Calculated properties

crystal	space group	theory	remark	net moment [μB/formula unit]
molybdenum ferrite	Imma, No. 74	r2SCAN meta-GGA	other calculations of this phase find no net moment	2.00
trimanganese silicide	Fm-3m, No. 225	HSE06 hybrid DFT	-	3.0
Ti<sub>3</sub>Cr<sub>3</sub>BP<sub>2</sub>	P-62m, No. 189	r2SCAN meta-GGA	-	3.18
Ba<sub>12</sub>Cu<sub>5</sub>In	Immm, No. 71	r2SCAN meta-GGA	-	0.52
Zr<sub>5</sub>Pd<sub>3</sub>	Pmmm, No. 47	r2SCAN meta-GGA	-	0.00
NaNiB<sub>3</sub>O<sub>7</sub>	Cmme, No. 67	r2SCAN+U	-	0.00
Mn<sub>2</sub>ZrTiO<sub>6</sub>	R3, No. 146	DFT (PBE)	not the ground state	10.0
Co<sub>4</sub>Fe<sub>5</sub>Ge<sub>3</sub>O<sub>16</sub>	Pm, No. 6	r2SCAN+U	-	0.00
La<sub>4</sub>Cu<sub>3</sub>Sb<sub>8</sub>	I-42m, No. 121	r2SCAN+rVV10	-	0.00
LiCrS<sub>2</sub>	C2/m, No. 12	MS2	-	0.00
Y<sub>11</sub>W<sub>12</sub>SiO<sub>48</sub>	P1, No. 1	HSE06 hybrid DFT	the magnetic order is undecided	5.00
YZr<sub>2</sub>N<sub>3</sub>	P-3m1, No. 164	DFT-LDA	-	0.00
ZnFeSi<sub>2</sub>O<sub>6</sub>	C2/c, No. 15	r2SCAN+U	-	0.00
RbSnS<sub>3</sub>	P-1, No. 2	r2SCAN+rVV10	-	0.00
IrWO<sub>5</sub>	P2<sub>1</sub>/c, No. 14	r2SCAN+rVV10	the magnetic order is undecided	0.99
Rb<sub>2</sub>Zn<sub>3</sub>SiAs<sub>4</sub>	C222, No. 21	r2SCAN+rVV10	-	0.00
WIr2	Pnma	r2SCAN meta-GGA	-	0.00
RuIrCo	Imm2, No. 44	DFT (PBE)	-	0.80
Mg4TiN4	Cmcm	r2SCAN meta-GGA	-	0.00
EuSb₂Nb₂O₉	Cmc2₁	PBE+U	another spin order may be lower	7.0
Mn3Fe5	Pmm2	r2SCAN meta-GGA	-	0.00
Rb<sub>3</sub>LiPb<sub>2</sub>O<sub>6</sub>	C2/m, No. 12	r2SCAN+rVV10	-	0.00
RbYBeS<sub>3</sub>	Cmcm, No. 63	r2SCAN+rVV10	-	0.00
Y<sub>6</sub>Zr<sub>3</sub>N<sub>8</sub>F<sub>2</sub>	R-3m, No. 166	r2SCAN+rVV10	-	0.00
DyRh₃Si₂	P6/mmm	r2SCAN meta-GGA	4f moments left out	0.00
NbZrTi<sub>2</sub>O<sub>8</sub>	P422, No. 89	r2SCAN meta-GGA	another spin order may be lower	1.00
scheelite-type hafnium orthosilicate	I4<sub>1</sub>/a, No. 88	r2SCAN meta-GGA	-	0.00
K<sub>2</sub>Li<sub>2</sub>MoO<sub>4</sub>	C2/m, No. 12	DFT (PBEsol)	another spin order may be lower	2.00
SrTiC	P4/nmm, No. 129	r2SCAN meta-GGA	-	0.00
Ba<sub>2</sub>CeRhO<sub>6</sub>	Fm-3m, No. 225	r2SCAN meta-GGA	-	1.0
CaAcF5	I41md	r2SCAN meta-GGA	-	0.00
Ti<sub>3</sub>Ir<sub>2</sub>Zn<sub>2</sub>	Cmmm, No. 65	r2SCAN meta-GGA	-	0.00